First-principles data

| crystal | theory | remark | harmonic heat capacity (100 K) [J/(g K)] | harmonic heat capacity (150 K) [J/(g K)] | harmonic heat capacity (200 K) [J/(g K)] | harmonic heat capacity (250 K) [J/(g K)] | harmonic heat capacity (300 K) [J/(g K)] | harmonic heat capacity (400 K) [J/(g K)] |
|---|---|---|---|---|---|---|---|---|
| a-Al–Si–Mg–O (18.9 at.% Al, 14.8 at.% Si, 4.2 at.% Mg and 62.1 at.% O) | r²SCAN+rVV10 | a learned potential made the glass | 0.251 | 0.418 | 0.561 | 0.679 | 0.775 | 0.913 |
| amorphous Hf52Zr39La9 oxide | r²SCAN+rVV10 | a learned potential made the glass | 0.135 | 0.205 | 0.259 | 0.299 | 0.328 | 0.364 |